DFT results

| crystal | symmetry | system | method | remark | specific surface energy [J/m^2] |
|---|---|---|---|---|---|
| (102)-oriented Rb₃Zn₄As₄Br surface | Amm2 | - | r²SCAN | perhaps lowered by a distortion | 0.30 |
| (114)-oriented CuCdAuSiTe₄ surface | I4̄ | - | r2SCAN+rVV10 | may be polar | 0.51 |
| Ag2InGaTe4 | I-42m | (102) surface, ending in Ag2InGaTe4 over Ag2InGaTe4 | r2SCAN+rVV10 | - | 0.38 |
| (001)-oriented Rh₄Ni surface | Immm | 19.7 Å film | r²SCAN | - | 2.59 |
| (211)-oriented LaFeC₂ surface | Amm2 | - | r²SCAN | - | 1.53 |
| CoAg2Al2 | I4mm | (110) surface, 14.6 Å film | optB88-vdW | doubtful: it includes the strain energy of another functional's geometry | 1.30 |
| (001)-oriented SrPd₂Sn₂ surface | P2₁/m | - | r²SCAN | - | 1.00 |
| (111)-oriented Mn₄CuAl₄Ge surface | P4/m | - | r²SCAN | - | 1.55 |